Computed values

| Compound | Symmetry | Theory | Powder d [pm/V] | Largest d with pump and harmonic polarised alike [pm/V] | Miller ratio [pm/V] |
|---|---|---|---|---|---|
| orthorhombic cesium tetrabromothallate(III) | P2₁2₁2₁ | r2SCAN meta-GGA | 5.07 | 6.93 | 0.298 |
| triclinic Ca₄MgAl₂Si₃O₁₄ | P1 | r2SCAN meta-GGA | 0.28 | 0.50 | 0.050 |
| trigonal Sr₂Zn₂O₂SeS | P3m1 | r2SCAN meta-GGA | 2.22 | 4.46 | 0.048 |
| MgZn2WO6 | R3 | r2SCAN meta-GGA | 2.38 | 3.63 | 0.050 |
| Al2SbAs | P-4m2 | r2SCAN meta-GGA | 33.6 | 45.9 | 0.058 |
| Ca2BiO2(AsO4) | Cmc21 | r2SCAN meta-GGA | 0.56 | 0.84 | 0.034 |
| monoclinic TiSnO₄ | Cm | r2SCAN meta-GGA | 3.64 | 6.60 | 0.052 |
| CuBe2GaS4 | I-42m | r2SCAN meta-GGA | 1.38 | 1.88 | 0.011 |
| wurtz-stannite AgCd2GaSe4 | Pmn21 | r2SCAN meta-GGA | 17.6 | 34.6 | 0.088 |
| monoclinic Ba₃B₆O₁₁F₂ | P2₁ | r2SCAN meta-GGA | 0.92 | 1.36 | 0.170 |
| tetragonal SrCaTi₂N₄ | P4mm | r2SCAN meta-GGA | 4.12 | 4.87 | 0.016 |
| tetragonal RhTaO₄ | I4₁md | r2SCAN meta-GGA | 43.0 | 51.5 | 0.151 |